{"compound": "FeIr6Ga", "space_group": "P4/mmm", "system": "193Ir Mössbauer parameters", "method": "r²SCAN", "mean isomer shift against Ir metal [mm/s]": 0.07}
{"compound": "Ir3Ga2B", "space_group": "Pmm2", "system": "193Ir Mössbauer spectrum", "method": "r²SCAN", "mean isomer shift against Ir metal [mm/s]": -0.64}
{"compound": "Ta4MoIr5", "space_group": "P4/mmm", "system": "193Ir Mössbauer parameters", "method": "r²SCAN", "mean isomer shift against Ir metal [mm/s]": 0.92}
{"compound": "Ti2CoIr2CuAl2", "space_group": "P-4m2", "system": "193Ir Mössbauer parameters", "method": "r²SCAN", "mean isomer shift against Ir metal [mm/s]": 1.38}
{"compound": "V4Ir5Ga", "space_group": "P4/mmm", "system": "193Ir Mössbauer parameters", "method": "r²SCAN", "mean isomer shift against Ir metal [mm/s]": 0.96}